Formula & Symmetry & Method & Result \\
\hline
antifluorite Mg2Sn & - & LDA & cell volume 299.4 Å³; number of atoms in the cell 12 \\
La4PdSn3 & Pmm2, orthorhombic & r2SCAN & cell volume V (Z = 1) 247.3 Å³ \\
Pb2BeS3 & Immm, orthorhombic & MACE-MPA-0 (machine-learned potential) & cell volume (Z = 2) 261.7 Å³ \\
hexagonal La2O3 & P-3m1, trigonal & PET-OMat-S (machine-learned potential) & cell volume V (5 atoms) 82.94 Å³ \\